First-principles data

crystal  space group  theory  remark  result
CoCu2Sr2O2Se2  I4/mmm  r²SCAN  -  volume of the unit cell 301.7 Å³; number of formula units Z 2
half-Heusler NiHfSi  -  PET-OMat-S (machine-learned potential)  -  volume of the unit cell 192.0 Å³; number of formula units Z 4
CSe2  Pa-3  rVV10  -  volume of the unit cell 347.1 Å³; number of atoms in the cell 12; volume per atom 28.92 Å³
NaRbCsAs  P63mc  r²SCAN  -  volume of the unit cell (8 atoms) 307.3 Å³
SrPbF6  R-3  PBEsol  -  volume of the unit cell (hexagonal axes) 325.0 Å³; number of formula units Z 3; volume per atom 13.54 Å³
SrMg24Zn7S32  P-43m  r2SCANh  -  volume of the unit cell (Z = 1) 1426 Å³
PtRh3Ce2Si4  Ibam  r²SCAN  -  volume of the unit cell (40 atoms) 678.8 Å³; volume per atom 16.97 Å³
ordered Ba0.5Ca0.5TiO3  Imm2  CHGNet 0.3.0 (machine-learned potential)  -  volume of the unit cell 259.5 Å³; number of atoms in the cell 20; volume per atom 12.98 Å³
PbHgBa  P63/mmc  r2SCAN+rVV10  -  volume of the unit cell 206.6 Å³; number of atoms in the cell 6; volume per atom 34.44 Å³
TaFeBa2O6  P4/mmm  PET-OMat-S (machine-learned potential)  not the ground state  volume of the unit cell (Z = 1) 138.8 Å³
BaIr2BAs  I4mm  HSE06  -  volume of the unit cell (Z = 2) 192.0 Å³
AlLaRaO4  P212121  r²SCAN  -  volume of the unit cell 430.6 Å³; number of formula units Z 4
TcCo2O4  Imm2  r2SCAN+U  -  volume of the unit cell (28 atoms) 307.2 Å³; volume per atom 10.97 Å³
GaTl3O4Cl4  Fmm2  r2SCAN+D3(BJ)  -  volume of the unit cell 951.5 Å³; number of atoms in the cell 48
hcp Ti  -  PBE  -  volume of the unit cell (2 atoms) 34.69 Å³
NpPaBiO6  P3m1  HSE06  -  volume of the unit cell (Z = 1) 122.0 Å³; volume per atom 13.56 Å³
InRuMg2  P63/mmc  PET-OMAD-S (machine-learned potential)  -  volume of the unit cell 151.8 Å³; number of formula units Z 2
Ga4C  R-3m  LDA  -  volume of the unit cell (hexagonal axes) 220.7 Å³; number of formula units Z 3; volume per atom 14.71 Å³
L10 AuCu  P4/mmm  r2SCAN+SOC  -  volume of the unit cell 28.88 Å³; number of formula units Z 1
NiAgRbF6  F-43m  r2SCAN+U  -  volume of the unit cell (36 atoms) 535.7 Å³
Hf3Ni4Be2Si2  Immm  r²SCAN  -  volume of the unit cell (22 atoms) 290.2 Å³; volume per atom 13.19 Å³
BaRh3Ge2  P6/mmm  r²SCAN  -  volume of the unit cell (Z = 1) 109.8 Å³
UBe4N4  P4/nbm  r²SCAN  -  volume of the unit cell 161.6 Å³; number of formula units Z 2
Ti2BiKO6  Fm-3m  SevenNet-0 (machine-learned potential)  -  volume of the unit cell 482.9 Å³; number of atoms in the cell 40